| formula | symmetry | functional | result |
|---|---|---|---|
| monoclinic MnLi$_2$F$_5$ | #15 | r2SCAN+U | magnetic moment per atom 0.00 μB per atom |
| tetragonal CuPd$_3$Sc$_4$ | #123 | DFT-r2SCAN | shear modulus 43.8 GPa; elastic modulus 117 GPa; Poisson ratio 0.33; density ρ 6.62 g cm⁻³; bulk modulus of elasticity 115 GPa; universal anisotropic index 0.05 |